DFT results

According to r2SCAN+rVV10, Rb2S3V in Cmcm, No. 63 has a magnetic transition temperature (MFA) of 202 K, a Curie–Weiss θ of 202 K, a magnon band width of 207 meV, a spin-wave stiffness coefficient of 28 meV Å² and a micromagnetic exchange constant of 0.07 pJ/m.
At the r2SCAN+U level, MnO24P6W3 in R3, No. 146 (remark: Some of its fitted couplings may be false, so none of these values can be relied on) shows a magnetic transition temperature (MFA) of 11 K and a Curie–Weiss θ of 11 K.
At the r2SCAN meta-GGA level, BaVS3 in Cc shows a magnetic transition temperature (MFA) of 142 K and a Curie–Weiss θ of 141 K.
According to r2SCAN meta-GGA, HgNiPaSe3 in P-1, No. 2 has a magnetic transition temperature (MFA) of 451 K, a Curie–Weiss θ of 204 K, a magnon band width of 548 meV, a highest magnon speed of 53 km s⁻¹ and a minimum spin-wave velocity of 5.9 km s⁻¹.
At the r2SCAN meta-GGA level, V5Zn2 in I4/mmm shows a magnetic transition temperature (MFA) of 1140 K and a highest magnon speed of 120 km s⁻¹.
At the r2SCAN meta-GGA level, AuGaNi4 in C2/m, No. 12 shows a magnetic transition temperature (MFA) of 169 K, a Curie–Weiss θ of 163 K and a magnon band width of 415 meV.
At the r2SCAN meta-GGA level, FeInY in C2/m, No. 12 shows a magnetic transition temperature (MFA) of 1010 K, a Curie–Weiss θ of 868 K, a magnon band width of 402 meV and a highest magnon speed of 31 km s⁻¹.
At the r2SCAN meta-GGA level, CuO4RhZn in Imma, No. 74 shows a magnetic transition temperature (MFA) of 277 K, a Curie–Weiss θ of 186 K and a magnon band width of 351 meV.
According to r2SCAN meta-GGA, Al3CrRu4 in P4/mmm, No. 123 has a magnetic transition temperature (MFA) of 455 K, a Curie–Weiss θ of 452 K and a magnon band width of 285 meV.
At the r2SCAN meta-GGA level, Sc6RuGe2 in P-62m shows a magnetic transition temperature (MFA) of 36 K, a Curie–Weiss θ of 30 K and a magnon band width of 167 meV.
According to r2SCAN meta-GGA, La5MnO16Os3 in P-1, No. 2 has a magnetic transition temperature (MFA) of 599 K and a Curie–Weiss θ of -313 K.
According to r2SCAN meta-GGA, Co3K2S4 in Fmmm, No. 69 has a magnetic transition temperature (MFA) of 525 K and a Curie–Weiss θ of 522 K.
At the r2SCAN meta-GGA level, CsFe2Se3 in Cmcm shows a magnetic transition temperature (MFA) of 1740 K, a Curie–Weiss θ of -1200 K, a magnon band width of 273 meV and a highest magnon speed of 84 km s⁻¹.